DFT results

r2SCAN gives tetragonal AgAuTe₂ (space group P4/mmm) an energy above the convex hull of 79 meV per atom, an E_coh per atom of 2.73 eV/atom, a total DOS at the Fermi energy of 0.49 per eV per atom, a γ_band of 4.60 mJ/(mol K²), a ρ_calc of 9.57 g/cc and a DFT+SOC formation energy of -0.017 eV/atom. r2SCAN gives monoclinic Co₂GeP (space group P2₁/c) an energy above the convex hull of 0.0 meV per atom, an E_coh per atom of 4.55 eV/atom, a total DOS at the Fermi energy of 0.17 per eV per atom, a γ_band of 1.60 mJ/(mol K²) and a ρ_calc of 7.70 g/cc. PBEsol gives CaGaN (space group P4/nmm) a third-law entropy at 298.15 K of 77.19 J/(mol K). r2SCAN gives tetragonal BaAg₂Ga₂ (space group P4/nmm) an energy above the convex hull of 58 meV per atom, an E_coh per atom of 2.99 eV/atom, a total DOS at the Fermi energy of 0.62 per eV per atom, a γ_band of 7.35 mJ/(mol K²) and a ρ_calc of 6.96 g/cc. PBEsol+DMFT predicts that Y2Ru4Ge2AsP (space group Amm2) has a Sommerfeld coefficient of 7.89 mJ/(mol K²). r2SCAN+rVV10 gives rhombohedral KPrS₂ (space group R3̄m) a CV,m at 50 K of 28.8 J/(mol K), a CV,m at 100 K of 64.0 J/(mol K), a CV,m at 200 K of 88.0 J/(mol K), a CV,m at 298 K of 94.0 J/(mol K), a CV,m at 600 K of 98.4 J/(mol K) and a CV,m at 1000 K of 99.2 J/(mol K). PBEsol+DMFT predicts that monoclinic HfNbO₄ (space group C2/m) (constrained to the HfVO₄ lattice) has a Sommerfeld coefficient of 1.740 mJ/(mol K²). r2SCAN predicts that monoclinic Y₂Ni₆Ga (space group C2/m) has an energy above the convex hull of 59 meV per atom, an E_coh per atom of 4.71 eV/atom, a total DOS at the Fermi energy of 0.53 per eV per atom, a γ_band of 11.16 mJ/(mol K²) and a ρ_calc of 7.67 g/cc. r2SCAN predicts that hexagonal MgHf₂C (space group P6₃/mmc) has an energy above the convex hull of 45 meV per atom, an E_coh per atom of 6.05 eV/atom, a total DOS at the Fermi energy of 0.53 per eV per atom, a γ_band of 4.96 mJ/(mol K²), a ρ_calc of 8.96 g/cc and a DFT+SOC formation energy of -0.541 eV/atom. r2SCAN gives tetragonal Ca₂InSn₂ (space group P4/mbm) an energy above the convex hull of 54 meV per atom, an E_coh per atom of 3.21 eV/atom, a total DOS at the Fermi energy of 0.44 per eV per atom, a γ_band of 5.15 mJ/(mol K²), a ρ_calc of 5.01 g/cc and a DFT+SOC formation energy of -0.590 eV/atom. r2SCAN gives Mg4NiIn (space group C2/c) an energy above the convex hull of 14 meV per atom, an E_coh per atom of 2.43 eV/atom, a total DOS at the Fermi energy of 0.39 per eV per atom, a γ_band of 5.52 mJ/(mol K²) and a ρ_calc of 3.68 g/cc. PBEsol+DMFT predicts that hexagonal vanadium digermanide (VGe2) (space group P6₂22) (ε_biax = +2.4% in the (112̄0) plane) has a Sommerfeld coefficient of 8.961 mJ/(mol K²). r2SCAN gives tetragonal Cu₅Zn₃ (space group P4/mmm) an energy above the convex hull of 15 meV per atom, an E_coh per atom of 3.06 eV/atom, a total DOS at the Fermi energy of 0.25 per eV per atom, a γ_band of 4.64 mJ/(mol K²) and a ρ_calc of 8.75 g/cc. PBEsol+DMFT predicts that trigonal Ta₃Ti₂CN₄ (space group P3m1) has a Sommerfeld coefficient of 21.19 mJ/(mol K²). r2SCAN predicts that rhombohedral Mg₂Zn₁₇ (space group R3̄m) has an energy above the convex hull of 39 meV per atom, an E_coh per atom of 1.51 eV/atom, a total DOS at the Fermi energy of 0.26 per eV per atom, a γ_band of 11.6 mJ/(mol K²) and a ρ_calc of 6.66 g/cc. PBEsol+DMFT predicts that tetragonal LuCoIrGe₂ (space group I4̄m2) has a Sommerfeld coefficient of 5.685 mJ/(mol K²). PBEsol+DMFT predicts that cubic MgPtNiIn (space group F4̄3m) has a Sommerfeld coefficient of 5.976 mJ/(mol K²). r2SCAN+rVV10 predicts that GdZrSb (space group I4/mmm) has an energy above the convex hull of 0.0 meV per atom, an E_coh per atom of 5.30 eV/atom, a total DOS at the Fermi energy of 0.61 per eV per atom, a γ_band of 4.29 mJ/(mol K²), a ρ_calc of 8.02 g/cc and a DFT+SOC formation energy of -0.947 eV/atom. PBEsol+DMFT gives tetragonal TiIr (space group P4/mmm) a Sommerfeld coefficient of 5.708 mJ/(mol K²). r2SCAN+rVV10 predicts that C6H4KN3O3S (space group P212121) has a CV,m at 50 K of 52 J/(mol K), a CV,m at 100 K of 101 J/(mol K), a CV,m at 200 K of 162 J/(mol K), a CV,m at 298 K of 212 J/(mol K), a CV,m at 600 K of 315 J/(mol K) and a CV,m at 1000 K of 376 J/(mol K). PBEsol predicts that InAlS2 (space group C2/c) has a frequency of the lowest Γ-point optical mode (negative values denote imaginary frequencies) of 20.44 cm-1, a linear CTE α_avg (300 K) of 11.54 10⁻⁶/K, a thermodynamic Grüneisen parameter γth at 300 K of 0.413, an isobaric heat capacity Cp at T = 300 K of 89.64 J/(mol K) and a third-law entropy at 298.15 K of 139.96 J/(mol K). r2SCAN predicts that cubic Sc₃InO (space group Pm3̄m) has a frequency of the lowest Γ-point optical mode (negative values denote imaginary frequencies) of 152.7 cm-1, a linear CTE α_avg (300 K) of 11.26 10⁻⁶/K, a thermodynamic Grüneisen parameter γth at 300 K of 1.651, an isobaric heat capacity Cp at T = 300 K of 115.95 J/(mol K) and a third-law entropy at 298.15 K of 138.75 J/(mol K). PBEsol+DMFT gives tetragonal TaRu₂Sb (space group P4/mmm) a Sommerfeld coefficient of 8.484 mJ/(mol K²). r2SCAN predicts that monoclinic Ca₈PdAu₂ (space group C2/m) has an energy above the convex hull of 72 meV per atom, an E_coh per atom of 2.96 eV/atom, a total DOS at the Fermi energy of 0.86 per eV per atom, a γ_band of 22.2 mJ/(mol K²), a ρ_calc of 4.10 g/cc and a DFT+SOC formation energy of -0.458 eV/atom.